| Formula | Space group | Case | Method | Remark | Result |
|---|---|---|---|---|---|
| Sc2Pd2Ag | P4/mbm | (100) surface, 14.7 Å film | r2SCAN+SOC | doubtful | average DOS within approximately ±0.2 eV of the Fermi level 0.729 states/eV per atom |
| elpasolite-type (NH₄)₂NaGaF₆ | - | electron transport | r2SCAN + SOC | - | Seebeck coefficient S at T = 900 K and doping concentration 1e+18 cm⁻³ -559 μV K⁻¹; Seebeck coefficient S at T = 900 K and doping concentration 1e+19 cm⁻³ -362 μV K⁻¹; Seebeck coefficient S at T = 900 K and doping concentration 1e+20 cm⁻³ -176 μV K⁻¹ |
| pre-perovskite PbTiO3 | I4/m | - | r²SCAN | - | effective mass of electrons 1.20 m₀ |
| BaInP | Pnma | - | r2SCAN+rVV10 | - | Ba phonon band center 85 cm⁻¹; In phonon band center 110 cm⁻¹; P phonon band center 207 cm⁻¹ |